a calculation of effective masses (r²SCAN on HSE06's structure, without spin-orbit coupling) gives Zn2GeS4 (I-42m) an average effective mass of holes of 1.27 mₑ, a minimum eigenvalue of the hole effective-mass tensor of 1.09 mₑ, an effective hole mass mh* along the direction of largest mass of 1.38 mₑ, a m*_DOS,h of 2.87 mₑ, an energy separation between the highest and second-highest valence bands at the VBM k-point of 0.10 eV and a smallest separation ΔE_min to the next band for near-edge hole states of 0.04 eV.